## Pt3Sr on top of a-Al2O3
r2SCAN with HSE06 band edges results
remark: a learned potential made the glass; doubtful
p-SBH: 4.69 eV

## crystalline TaN on top of a-ZrO2
r2SCAN with HSE06 band edges results
remark: a learned potential made the glass; doubtful
p-SBH: 3.616 eV

## Ti3Hf on top of a-Al2O3
r2SCAN with HSE06 band edges results
remark: a learned potential made the glass; doubtful
p-SBH: 4.683 eV

## 4H-SiC channel with an a-Al0.5B0.5O0.33N0.78 dielectric
r2SCAN with hybrid band edges results
remark: a learned potential made the glass
valence-edge offset (barrier for holes from 4H-SiC into Al0.5B0.5O0.33N0.78): 1.27 eV

## HfRu on top of a-Al2O3
r2SCAN with HSE06 band edges results
remark: a learned potential made the glass; doubtful
p-SBH: 4.73 eV

## crystalline TiW on top of a-ZrO2, interfacial oxygen 7 nm⁻²
r2SCAN with HSE06 band edges results
remark: a learned potential made the glass; doubtful
p-SBH: 3.832 eV

## Ir3Ta on amorphous Al2O3
r2SCAN with HSE06 band edges results
remark: a learned potential made the glass; doubtful
p-SBH: 3.611 eV

## 4H-SiC channel with an a-Nb0.6P0.4O2.5 dielectric
r2SCAN with hybrid band edges results
remark: a learned potential made the glass
valence-edge offset (barrier for holes from 4H-SiC into Nb0.6P0.4O2.5): 1.999 eV